DFT-r2SCAN gives AlGaMgS4 (I-4, no. 82) a Kurtz–Perry effective second-harmonic generation coefficient dKP of 6.66 pm/V, a largest nonlinear optical coefficient d with fundamental and second harmonic polarised in the same direction of 9.09 pm/V and a Miller's rule coefficient Δ of 0.153 pm/V. DFT-r2SCAN predicts that Ga2Se2S (Cc, no. 9) has a Kurtz–Perry effective second-harmonic generation coefficient dKP of 16.6 pm/V, a largest nonlinear optical coefficient d with fundamental and second harmonic polarised in the same direction of 38.1 pm/V and a Miller's rule coefficient Δ of 0.118 pm/V. DFT-r2SCAN gives stannite-type InZn2CuS4 a Kurtz–Perry effective second-harmonic generation coefficient dKP of 4.32 pm/V, a largest nonlinear optical coefficient d with fundamental and second harmonic polarised in the same direction of 5.90 pm/V and a Miller's rule coefficient Δ of 0.025 pm/V. DFT-r2SCAN gives cubic Sn2K2O3 a Kurtz–Perry effective second-harmonic generation coefficient dKP of 1.28 pm/V, a largest nonlinear optical coefficient d with fundamental and second harmonic polarised in the same direction of 1.74 pm/V, a refr. index of 2.141 and a Miller's rule coefficient Δ of 0.028 pm/V.